Within r2SCAN meta-GGA, Ti4Co2Ga5 (P2/m) is found to have a rigidity modulus of 79.8 GPa, an E-modulus of 198 GPa, a Poisson's ratio of 0.24, a crystal density of 6.69 g/cm³, a bulk modulus under hydrostatic loading of 128 GPa and a universal anisotropy of 0.24.
Within r2SCAN meta-GGA, ullmannite nickel antimony sulfide is found to have a rigidity modulus of 56.7 GPa, an E-modulus of 143 GPa, a Poisson's ratio of 0.27, a crystal density of 6.76 g/cm³, a bulk modulus under hydrostatic loading of 102 GPa and a universal anisotropy of 0.09. Measurements on it find a density of 6.65 g/cm³ (ullmannite, specific gravity of mineral).
AgMo3O4(PO4)3 (P-1) was studied in r²SCAN+U, where its rigidity modulus equals 27.5 GPa, its E-modulus equals 71.3 GPa, its Poisson's ratio equals 0.30, its crystal density equals 4.06 g/cm³, its bulk modulus under hydrostatic loading equals 45.7 GPa and its universal anisotropy equals 4.9.
Within r2SCAN meta-GGA, ScVO4 (C2/m) is found to have a rigidity modulus of 48 GPa and an E-modulus of 129 GPa.
Within r2SCAN meta-GGA, NiZn4 (I4/m) is found to have a rigidity modulus of 49.9 GPa, an E-modulus of 132 GPa, a Poisson's ratio of 0.32, a crystal density of 8.28 g/cm³, a bulk modulus under hydrostatic loading of 124 GPa and a universal anisotropy of 1.9.
Mg4Te3Se (P-43m) was studied in r²SCAN+rVV10, where its rigidity modulus equals 14 GPa and its E-modulus equals 38 GPa.
RbHf2Zr2N5 (P63/mmc) was studied in r2SCAN meta-GGA, where its rigidity modulus equals 97 GPa and its E-modulus equals 245 GPa.
Within r²SCAN+rVV10, La3P2S (Immm) is found to have a rigidity modulus of 48.4 GPa, an E-modulus of 121 GPa, a Poisson's ratio of 0.25, a crystal density of 5.27 g/cm³, a bulk modulus under hydrostatic loading of 81.5 GPa and a universal anisotropy of 0.98.